Simulation summary

We ran GGA-PBEsol on AgCsBr2Cl [I4/mmm, tetragonal] and found that its unit cell volume is 593.3 Å³, its number of atoms in the cell is 20 and its volume per atom is 29.67 Å³.
We ran r²SCAN+rVV10 on ZnBe3STe2Se [Cm, monoclinic] and found that its unit cell volume (16 atoms) is 323.6 Å³ and its volume per atom is 20.22 Å³.
When HfSnSi2O8 [Pmmm, orthorhombic] is calculated with DFT-LDA, the unit cell volume is 118.0 Å³ and the number of formula units Z is 1.
When YNi5Ge3 [Cmcm] is calculated with r²SCAN, the unit cell volume is 515.5 Å³ and the number of atoms in the cell is 36.
We ran MS-B86bl on Zn2CoY3 [P4/mmm, tetragonal] and found that its unit cell volume (6 atoms) is 131.1 Å³.
We ran GGA-PBEsol on Ta2NaO5 [Cmmm, orthorhombic] and found that its unit cell volume (Z = 2) is 193.7 Å³.
We ran r²SCAN+U on Mo2TaO6 [P42nm, tetragonal] and found that its unit cell volume is 213.1 Å³ and its number of formula units Z is 2.
We ran DFT-LDA on Cd2ZnSTe2 [I-4m2, tetragonal] and found that its unit cell volume (12 atoms) is 330.0 Å³ and its volume per atom is 27.50 Å³.
We ran PET-OMAD-S (machine-learned potential) on SnGe2 [Pnnm, orthorhombic] (remark: doubtful: it relaxed to a cell whose proportions differ from the given one's by over 8%) and found that its unit cell volume is 138.4 Å³, its number of formula units Z is 2 and its volume per atom is 23.07 Å³.
We ran r²SCAN+rVV10 on PtLiGe [Pnma, orthorhombic] and found that its unit cell volume (Z = 4) is 192.0 Å³.
We ran PET-OMAD-S+D3(BJ) (machine-learned potential) on In2Sc2AlN5 [R3m, rhombohedral] and found that its unit cell volume (hexagonal axes) is 326.6 Å³, its number of formula units Z is 3 and its volume per atom is 10.89 Å³.
When Co5Mn2Sb [P4/mmm, tetragonal] is calculated with r²SCAN, the unit cell volume (Z = 1) is 100.4 Å³ and the volume per atom is 12.55 Å³.
When HgCdTe2 [Pmn21, orthorhombic] is calculated with PET-OMat-S (machine-learned potential), the unit cell volume is 293.6 Å³ and the number of formula units Z is 2.
We ran r²SCAN on Zr15N16 [Im-3m, cubic] and found that its unit cell volume is 764.5 Å³ and its number of formula units Z is 2.
We ran SevenNet-l3i5+D3(BJ) (machine-learned potential) on Bi2Sb2SeTe5 [Pm, monoclinic] and found that its unit cell volume (10 atoms) is 317.1 Å³ and its volume per atom is 31.71 Å³.
We ran r²SCAN on WZrGe [P4/nmm, tetragonal] and found that its unit cell volume is 106.5 Å³ and its number of formula units Z is 2.
When Zr2AlTlO6 [Amm2, orthorhombic] is calculated with SevenNet-0 (machine-learned potential), the unit cell volume (20 atoms) is 382.1 Å³.
We ran PET-OMat-S (machine-learned potential) on MnMoP2 [P63/mmc] and found that its unit cell volume (8 atoms) is 108.3 Å³ and its volume per atom is 13.54 Å³.
When iridium [Cmcm, orthorhombic] is calculated with HSEsol+SOC, the unit cell volume is 55.32 Å³ and the number of atoms in the cell is 4.
We ran r²SCAN on ZnBeTe2 [P-4m2] and found that its unit cell volume (Z = 1) is 102.4 Å³ and its volume per atom is 25.61 Å³.
When InZn2YMg [I-4m2, tetragonal] is calculated with AM05, the unit cell volume is 203.4 Å³ and the number of atoms in the cell is 10.
We ran r²SCAN+rVV10 on RuRb2ONBr5 [Pnma, orthorhombic] and found that its unit cell volume (Z = 4) is 1108 Å³.
When BiSbTe2 [P3m1, trigonal] is calculated with optB86b-vdW, the unit cell volume is 409.1 Å³ and the number of atoms in the cell is 12.
When TaIrCo2 [P4/mmm] is calculated with r²SCAN, the unit cell volume is 51.48 Å³, the number of formula units Z is 1 and the volume per atom is 12.87 Å³.